Boltzmann equation in PBEsol predicts that behierite (BO4Ta) (temperature: 300, grain: 1000) has a directionally averaged lattice thermal conductivity κ_l at 300 K from the phonon BTE with PBEsol force constants of 46.17 W m⁻¹ K⁻¹, a smallest eigenvalue of κ_lat (PBEsol, phonon BTE, T = 300 K) of 43.13 W m⁻¹ K⁻¹, a ratio of κ_ph in the most conductive direction to that in the least conductive (300 K, Boltzmann equation, PBEsol) of 1.21, a PBEsol-BTE average phonon linewidth normalized by frequency at 300 K of 0.69 %, a fraction of lattice thermal conductivity due to wave-like tunneling at 300 K from the Boltzmann transport equation with PBEsol of 0.77 % and an average lattice thermal conductivity for a grain size of 1000 nm at 300 K (BTE, PBEsol) of 34.94 W m⁻¹ K⁻¹.